CaAuZn2Pb in I4mm; DFT (r2SCAN); unit cell volume (Z = 2): 221.9 Å³; volume per atom: 22.19 Å³
cobalt monoboride (CoB) in Pnma; DFT-PBEsol; unit cell volume: 60.14 Å³; number of atoms in the cell: 8
LiPdAl2 in Fm-3m; DFT (r2SCAN); unit cell volume: 224.2 Å³; number of atoms in the cell: 16; volume per atom: 14.01 Å³
Mg3Ga2O4 in P21/m; DFT (r2SCAN); unit cell volume (72 atoms): 794.9 Å³; volume per atom: 11.04 Å³